{"compound": "orthorhombic Nb4Fe3Si5", "space_group": "No. 38", "method": "DFT-r2SCAN", "per-atom electron population of the occupied Nb(4d) states": 4.4, "E_F-referenced center of mass of the occupied Nb 4d partial DOS [eV]": -2.61, "per-atom electron population of the occupied Fe(3d) states": 6.9, "E_F-referenced center of mass of the occupied Fe 3d partial DOS [eV]": -2.54, "per-atom electron population of the occupied Si(3p) states": 2.9, "E_F-referenced center of mass of the occupied Si 3p partial DOS [eV]": -4.94}
{"compound": "tetragonal Cs2KF4", "space_group": "No. 139", "method": "DFT-r2SCAN", "cell volume per atom [Å3/atom]": 24.8}
{"compound": "KBrF4", "space_group": "I4/mcm", "method": "DFT-r2SCAN", "principal EFG component V_zz at the K site [×10²¹ V/m²]": 0.89, "(V_xx − V_yy)/V_zz at the K site": 0.00, "K quadrupolar coupling constant C_Q (absolute value) [MHz]": 1.30, "highest-frequency K NQR line [MHz]": 0.651, "principal EFG component V_zz at the Br site [×10²¹ V/m²]": -160, "(V_xx − V_yy)/V_zz at the Br site": 0.00}
{"compound": "Sr2CoPtN", "space_group": "P4/mmm", "method": "DFT-r2SCAN", "ω_p [eV]": 0.62, "square root of the mean-square Fermi velocity [×10⁵ m/s]": 3.69, "product of electrical resistivity ρ and carrier mean free path λ [×10⁻¹⁶ Ω m²]": 611, "plasma frequency along the direction where it is lowest [eV]": 0.29, "max. plasma freq. [eV]": 1.00, "resistivity × MFP along the best axis [×10⁻¹⁶ Ω m²]": 264}